Simulation summary

Compound & Symmetry & Method & Remark & Result \\
\hline
LaScPt2Zn & I-4m2 & r2SCAN meta-GGA & - & unit cell volume (10 atoms) 208.4 Å³; volume per atom 20.84 Å³ \\
LiMgAuSn & F-43m & r2SCAN meta-GGA & - & unit cell volume 290.9 Å³; number of atoms in the cell 16; volume per atom 18.18 Å³ \\
As2 S1 Te2 & R$\bar{3}$m & r2SCAN+rVV10 & - & unit cell volume (hexagonal axes) 384.4 Å³; number of atoms in the cell 15 \\
Al3 As4 B4 Ga1 N4 & P$\bar{6}$m2 & MACE-MPA-0+D3(BJ) (machine-learned potential) & doubtful: it relaxed to a cell whose proportions differ from the given one's by over 8% & unit cell volume 221.1 Å³; number of formula units Z 1 \\
As3 H5 Mn4 O11 & P$\bar{1}$ & r2SCAN+U+rVV10 & - & unit cell volume (46 atoms) 550.2 Å³ \\
ordered Zr$_{0.2}$Ti$_{0.8}$N & I4/m & r2SCAN meta-GGA & - & unit cell volume (20 atoms) 201.2 Å³ \\
F8 Li6 Sr1 & R$\bar{3}$ & PET-MAD-S 1.6 (machine-learned potential) & - & unit cell volume (hexagonal axes) 472.1 Å³; number of atoms in the cell 45 \\
Al1 B1 N3 Sc1 & P$\bar{3}$m1 & rVV10 & - & unit cell volume 161.3 Å³; number of atoms in the cell 12 \\
Au2 Ba8 S1 & C2/m & r2SCAN meta-GGA & - & unit cell volume (22 atoms) 1127 Å³ \\
ordered K$_{0.5}$Rb$_{0.5}$CoF$_{3}$ & Fm$\bar{3}$m & GGA-PBEsol & - & unit cell volume 531.2 Å³; number of atoms in the cell 40 \\
MgSiF6 & Fm-3m & r2SCAN+D4 & - & unit cell volume (Z = 4) 389.2 Å³ \\
NpAl2 & Fd-3m & GGA-PBEsol & - & unit cell volume (Z = 8) 446.3 Å³ \\
As2 Ga1 In2 Sb1 & P3m1 & HSE06 hybrid DFT & - & unit cell volume 172.8 Å³; number of formula units Z 1 \\
RhLiCu4 & F-43m & PET-MAD-S 1.6 (machine-learned potential) & - & unit cell volume 300.3 Å³; number of formula units Z 4 \\
Ba1 Ga2 La1 O6 & Fm$\bar{3}$m & OFR2 & - & unit cell volume (40 atoms) 482.5 Å³ \\
CsPt4O8 & R-3m & r2SCAN meta-GGA & - & unit cell volume (hexagonal axes) 724.2 Å³; number of atoms in the cell 39 \\
Be1 F5 K1 Na2 & I4/mcm & r2SCAN meta-GGA & - & unit cell volume (Z = 4) 437.4 Å³ \\
zirconium disilicide (ZrSi$_{2}$) & P6$_{2}$22 & r2SCAN meta-GGA & - & unit cell volume (9 atoms) 149.6 Å³ \\
Cr1 Hf1 N2 & P$\bar{3}$m1 & GGA-PBEsol & - & unit cell volume (4 atoms) 41.27 Å³; volume per atom 10.32 Å³ \\
In1 Li6 N3 & P$\bar{1}$ & r2SCANh & - & unit cell volume (20 atoms) 214.8 Å³ \\
Zn2TiO4 & Imma & HSE06 hybrid DFT & - & unit cell volume (Z = 4) 303.2 Å³; volume per atom 10.83 Å³ \\
Hf2 N1 Sn2 & P$\bar{3}$m1 & r2SCAN meta-GGA & - & unit cell volume 101.0 Å³; number of atoms in the cell 5; volume per atom 20.20 Å³ \\
Ba1 Hf1 N2 & P4/nmm & PET-MAD-S 1.6 (machine-learned potential) & - & unit cell volume 143.1 Å³; number of atoms in the cell 8 \\
Ba2 K1 O1 P1 Sr1 Te1 & Imm2 & r2SCAN+rVV10 & - & unit cell volume (14 atoms) 450.9 Å³ \\